{"formula": "a-Fe0.56B0.35P0.09", "xc": "r²SCAN", "remark": "a learned potential made the glass; this method failed its lab check", "phononic thermal conductivity k_ph at 300 K [W/(m K)]": 0.71}
{"formula": "amorphous Fe78P22", "xc": "r²SCAN", "remark": "a learned potential made the glass; this method failed its lab check", "phononic thermal conductivity k_ph at 300 K [W/(m K)]": 0.88}
{"formula": "Ni0.6B0.25Fe0.15 amorphous alloy", "xc": "r²SCAN", "remark": "a learned potential made the glass; this method failed its lab check", "phononic thermal conductivity k_ph at 300 K [W/(m K)]": 0.92}
{"formula": "Fe0.67B0.21Co0.12 amorphous alloy", "xc": "r²SCAN", "remark": "a learned potential made the glass; this method failed its lab check", "phononic thermal conductivity k_ph at 300 K [W/(m K)]": 0.93}
{"formula": "Co0.74B0.26 amorphous alloy", "xc": "r²SCAN", "remark": "a learned potential made the glass; this method failed its lab check", "phononic thermal conductivity k_ph at 300 K [W/(m K)]": 0.92}
{"formula": "Hf-Fe amorphous alloy (25 at.% Fe, balance Hf)", "xc": "r²SCAN", "remark": "a learned potential made the glass; this method failed its lab check", "phononic thermal conductivity k_ph at 300 K [W/(m K)]": 0.45}
{"formula": "Fe0.67B0.17P0.16 amorphous alloy", "xc": "r²SCAN", "remark": "a learned potential made the glass; this method failed its lab check", "phononic thermal conductivity k_ph at 300 K [W/(m K)]": 0.79}